Simulation summary

Calculations on tetragonal TlCd2AuS4 (space group I4/m) with r2SCANh yield a M_tot of 0.00 μB per formula unit.
Calculations on monoclinic YB3O6 (space group C2/c) with r2SCAN+rVV10 yield a total spin moment of 0.00 μB/formula unit.
Calculations on tetragonal CaRh2PdB (space group P4/mmm) with DFT (r2SCAN) yield a total magnetic moment of 0.52 μB per formula unit.
With DFT (r2SCAN), we obtain for hexagonal Sc2SeS (space group P-6m2) a magnetic moment of 0.00 μB/formula unit.
Calculations on CsTlF2 (space group Fd-3m) with PBE0 yield a net magnetic moment of 0.00 μB/formula unit.
With DFT (PBEsol), we obtain for ScHf2Fe9 (space group R-3m) a net magnetic moment of 12.88 μB/formula unit.
Calculations on tetragonal V4Re (space group I4/m) with DFT (r2SCAN) yield a magnetic moment of 0.00 μB/formula unit.
With hybrid DFT (HSE06), we obtain for hexagonal Sc3GeN2 (space group P63/mmc) a magnetic moment per formula unit of 0.00 μB.
Calculations on tetragonal GdCoAl5 (space group P4/mmm) with DFT (r2SCAN) yield a net magnetic moment of 0.00 μB per formula unit.
Calculations on rhombohedral CaCrF6 (space group R-3) with r2SCAN+U (remark: the magnetic order is undecided) yield a total magnetic moment of 2.0 μB/formula unit.
With DFT (r2SCAN), we obtain for cubic ZrWRe2 (space group Fm-3m) a total spin moment per formula unit of 0.00 μB.
With DFT (PBEsol), we obtain for rhombohedral Cu37Ga9Si6 (space group R3m) a magnetic moment of 0.00 μB per formula unit.
With DFT (r2SCAN), we obtain for SrTi2ZrO6 (space group P4/mmm) (remark: doubtful) a magnetic moment of 0.03 μB/formula unit.
Calculations on trigonal CoPd2F9 (space group P-3) with DFT (r2SCAN) yield a total magnetic moment of 4.00 μB/formula unit.
With DFT (r2SCAN), we obtain for cubic MoRe (space group Pm-3m) a M_tot of 0.00 μB per formula unit.
With DFT (r2SCAN), we obtain for rhombohedral CsTa(BO3)2 (space group R-3m) a magnetic moment of 0.00 μB/formula unit.